Calculated properties

r2SCAN run on Ba₂CaUO₆ (P2₁/c), (011) slab finished: surface energy = 1.02 J/m²
r2SCAN+rVV10 with HSE06 band edges run on tin(IV) fluoride (SnF₄) (I4/mmm), gallium replacing tin (remark: further charges may be stable) finished: zero phonon line (electron capture at charge 0) = 2.83 eV, relaxation energy (electron capture at charge 0) = 1.73 eV, mean phonon energy (electron capture at charge 0) = 43 meV, lower bound on the Huang Rhys factor (electron capture at charge 0) = 40.0, classical barrier to nonradiative capture (electron capture at charge 0) = 0.18 eV, emission peak if radiative (electron capture at charge 0) = 1.10 eV
r2SCAN+U+rVV10 run on MnIn2SnCl6 (R-3) finished: quadrupole coupling size (In) = 11.9 MHz, highest NQR line (In) = 1.98 MHz, field gradient Vzz (Sn) = 3.61 ×10²¹ V/m², field gradient's asymmetry (Sn) = 0.04, field gradient Vzz (Cl) = 7.65 ×10²¹ V/m², field gradient's asymmetry (Cl) = 0.06
r2SCAN run on NiSi₀.₅Ge₀.₅(010)/Si₀.₅Ge₀.₅(001) interface with Pt substituted for Ni, 2D concentration of 1.62×10¹⁴ atoms per cm² (remark: an idealized interface; this method failed its lab check) finished: energy relative to the main interface site (in place of Si, in the interior of Si0.5Ge0.5) = 1.76 eV, energy relative to the main interface site (in place of Ge, in the interior of Si0.5Ge0.5) = 1.71 eV, energy relative to the main interface site (in place of Ni, in the second atomic layer of NiSi0.5Ge0.5) = 0.00 eV, energy relative to the main interface site (in place of Ni, in the third atomic layer of NiSi0.5Ge0.5) = 0.40 eV, energy relative to the main interface site (in place of Ni, in the interior of NiSi0.5Ge0.5) = 0.37 eV
G0W0 from r2SCAN run on Ag₂ZnSiSe₄ (I4̄) finished: complexity factor of the electrons by G0W0 = 1, electron mass by G0W0, in the lightest direction = 0.15 mₑ, electron mass by G0W0, in the heaviest direction = 0.15 mₑ, assured complexity factor of the electrons by G0W0 = 1, assured density-of-states mass of the electrons by G0W0 = 0.14 mₑ
r2SCAN run on LuMo2O7F (P2/c) finished: energy above hull = 0.0 meV/atom, cohesive energy = 6.00 eV/atom, density = 5.35 g/cm³
HSE06 run on AcCN₂F (P2₁/m), (010) slab, 6.2-Å-thick slab finished: surface ionization energy = 5.58 eV
r2SCAN+rVV10 run on P-6m2 LiPd(10-10) on I4/m Hf5Te4(110) finished: shortest distance across = 2.52 Å
r2SCAN run on Zr₂Be₂Zn (Cmmm) finished: resistivity times mean free path along worst axis = 15.2 ×10⁻¹⁶ Ω m²
PET-OMat-S (machine-learned potential) run on Ga₂Al₂In₃P₇ (Imm2) finished: volume = 23.1 Å³ per atom
r2SCAN run on La3Ir2Ge7 (Cmmm), 193Ir Mössbauer spectrum finished: isomer shift against Ir metal (Ir) = 0.02 mm/s
r2SCAN run on MnFeSi (P6̄2m) finished: mean phonon frequency (Mn) = 192 cm-1, mean phonon frequency (Fe) = 225 cm-1, mean phonon frequency (Si) = 332 cm-1
r2SCAN run on IrPtNi₃Al₅ (P4mm) finished: volume = 12.6 Å³ per atom
r2SCAN run on NaY2OsO6 (P21/c) finished: cohesive energy with spin-orbit coupling = 6.07 eV/atom
r2SCAN run on Y₃AsS₂ (Immm) finished: nearest neighbours (Y–S) = 2.81 Å, nearest neighbours (Y–As) = 2.82 Å
r2SCAN+rVV10 run on Na₂PbSnS₄ (Pmn2₁) finished: electrons per atom (filled shells, Pb 6s) = 1.9, band centre from the valence band top (filled shells, Pb 6s) = -6.59 eV, electrons per atom (filled shells, Pb 6p) = 1.6, electrons per atom (filled shells, Sn 5s) = 1.2, band centre from the valence band top (filled shells, Sn 5s) = -7.91 eV, electrons per atom (filled shells, Sn 5p) = 2.0